Within r2SCAN+rVV10, monoclinic Ba₁₂InC₁₈H₄ [C2/m, monoclinic] is found to have a ρ of 4.43 g/cm^3.